DFT results

tetragonal lithium tetrachlorozincate (Li2ZnCl4) in I-42m; a fit to the RPA's screening (on r²SCAN's bands); reciprocal screening length: 1.24 Å⁻¹
trigonal ZrSeS in P3m1; a fit to the RPA's screening (on r²SCAN's bands); reciprocal screening length: 1.29 Å⁻¹
orthorhombic BiCdS2Cl in Pnma; a fit to the RPA's screening (on r²SCAN's bands); reciprocal screening length: 1.26 Å⁻¹
orthorhombic BeSiO3 in Ibam; a fit to the RPA's screening (on r²SCAN's bands); reciprocal screening length: 1.42 Å⁻¹
CsH in P63/mmc; a fit to the RPA's screening (on r²SCAN's bands); reciprocal screening length: 1.14 Å⁻¹
tetragonal dichlorine monoxide (Cl2O) in I41/amd; a fit to the RPA's screening (on r²SCAN's bands); reciprocal screening length: 1.26 Å⁻¹
monoclinic SiAsCl2 in C2/m; a fit to the RPA's screening (on r²SCAN's bands); reciprocal screening length: 1.20 Å⁻¹
CsRbS in P4/nmm; a fit to the RPA's screening (on r²SCAN's bands); reciprocal screening length: 1.17 Å⁻¹
tetragonal NaBaAs in P4/nmm; a fit to the RPA's screening (on r²SCAN's bands); reciprocal screening length: 1.11 Å⁻¹
rhombohedral TlHg2SbTe4 in R-3m; a fit to the RPA's screening (on r²SCAN's bands); reciprocal screening length: 1.13 Å⁻¹
BaAlBO4 in Pna21; a fit to the RPA's screening (on r²SCAN's bands); reciprocal screening length: 1.41 Å⁻¹
Li2ZnGeS4 in I-4; a fit to the RPA's screening (on r²SCAN's bands); reciprocal screening length: 1.22 Å⁻¹
rhombohedral Ca2AsCl in R-3m; a fit to the RPA's screening (on r²SCAN's bands); reciprocal screening length: 1.21 Å⁻¹
rhombohedral potassium niobate (KNbO3) in R-3; a fit to the RPA's screening (on r²SCAN's bands); reciprocal screening length: 1.35 Å⁻¹
monoclinic AlSbBr6 in Cm; a fit to the RPA's screening (on r²SCAN's bands); reciprocal screening length: 1.14 Å⁻¹